First-principles data

Crystal, Symmetry, Theory, Result
trigonal TiO2 (titanium(IV) oxide), "P3221, No. 154", Buckingham (force field), cell volume 192.6 Å³; number of formula units Z 3
Co5Pd3, P4/mmm, r²SCAN, cell volume 100.2 Å³; number of formula units Z 1
orthorhombic Rb3LiS2, "Ibam, No. 72", r2SCAN+rVV10, cell volume 720.2 Å³; number of formula units Z 4
tetragonal CdNbPt2, "P4/mmm, No. 123", r²SCAN, cell volume (4 atoms) 66.51 Å³
tetragonal Cr4C5, "I4/m, No. 87", GGA-PBEsol, cell volume 154.1 Å³; number of atoms in the cell 18
triclinic IBrCl2, "P-1, No. 2", HSE06+D3, cell volume (Z = 2) 282.5 Å³; volume per atom 35.32 Å³
tetragonal Ni9AuSn2, "P4/mmm, No. 123", r²SCAN, cell volume (Z = 1) 150.1 Å³
Yb3InF, Pm-3m, r²SCAN, cell volume (Z = 1) 116.6 Å³
stannite copper cadmium tin sulphide, "I-42m, No. 121", PBE+D3(BJ), cell volume 338.5 Å³; number of atoms in the cell 16; volume per atom 21.16 Å³
Zn4S2SeTe, Pm, GGA-PBEsol, cell volume 176.5 Å³; number of atoms in the cell 8; volume per atom 22.06 Å³
monoclinic PbSi5O12, "C2/m, No. 12", r²SCAN, cell volume (Z = 2) 315.4 Å³; volume per atom 8.760 Å³
MgPt2Ga, P4/mmm, r²SCAN, cell volume 59.70 Å³; number of atoms in the cell 4
orthorhombic TaNbO4, "Cmmm, No. 65", MACE-MPA-0 (machine-learned potential), cell volume 145.6 Å³; number of formula units Z 2
trigonal Ga2PAs, "P3m1, No. 156", r2SCAN+D3(BJ), cell volume 84.69 Å³; number of formula units Z 1
half-Heusler LuNiBi, "F-43m, No. 216", r²SCAN, cell volume (Z = 4) 256.3 Å³
tetragonal BaZn2As2, "P4/mmm, No. 123", rSCAN, cell volume (Z = 1) 113.0 Å³
NiMnO3, P-31c, r2SCAN+U, cell volume 190.8 Å³; number of atoms in the cell 20; volume per atom 9.540 Å³
triclinic NaLi2H3I2ClBr3, "P1, No. 1", r²SCAN, cell volume (Z = 1) 333.4 Å³; volume per atom 27.78 Å³
AgMnInSe3, P1, r²SCAN, cell volume (6 atoms) 162.2 Å³
monoclinic SbSeBr (antimony selenide bromide), "P21/m, No. 11", vdW-DF3-opt2, cell volume 181.4 Å³; number of formula units Z 2
hexagonal Ba2LiAuAs2, "P-6m2, No. 187", r²SCAN, cell volume 164.3 Å³; number of atoms in the cell 6; volume per atom 27.39 Å³
orthorhombic Ni3Fe, "Pmmn, No. 59", MACE-MPA-0 (machine-learned potential), cell volume 89.06 Å³; number of atoms in the cell 8; volume per atom 11.13 Å³
monoclinic MgV2Co3Sb3, "Cc, No. 9", r²SCAN, cell volume 590.4 Å³; number of formula units Z 4
monoclinic Pt2LiAg3H4, "C2, No. 5", GGA-PBEsol, cell volume (Z = 2) 221.2 Å³
Ni3In4, I4/mmm, PET-OMat-S (machine-learned potential), cell volume 239.3 Å³; number of atoms in the cell 14
orthorhombic WRuB, "Cmcm, No. 63", r²SCAN, cell volume 140.0 Å³; number of atoms in the cell 12
trigonal Sb7AlN4P4, "P3m1, No. 156", PET-OMat-S (machine-learned potential), cell volume (Z = 1) 411.3 Å³
monoclinic Y6AlSe3S2, "C2/m, No. 12", r²SCAN, cell volume 567.1 Å³; number of atoms in the cell 24; volume per atom 23.63 Å³
tetragonal HfZrCoSi2, "I-4m2, No. 119", r²SCAN, cell volume 166.6 Å³; number of formula units Z 2; volume per atom 16.66 Å³
tetragonal UAsTe, "P4/nmm, No. 129", MS0, cell volume 149.1 Å³; number of formula units Z 2
monoclinic Pd3C2, "C2/m, No. 12", r²SCAN, cell volume 1805 Å³; number of formula units Z 28; volume per atom 12.89 Å³
HgTe, F-43m, GGA-PBE, cell volume 298.0 Å³; number of formula units Z 4